First-principles data

At the r2SCAN level, monoclinic Cl2 F1 Tb1 in C2/c, #15 shows a hole mass 3° off the c-axis of 0.81 mₑ, a b-axis hole effective mass of 9.6 mₑ and a m* of holes at 3° from the normal to (100) of 13 mₑ. At the r2SCAN level, tetragonal Cl5 K2 Rb1 Zn1 in I4/mcm, #140 shows a r2SCAN gap without SOC of 4.96 eV.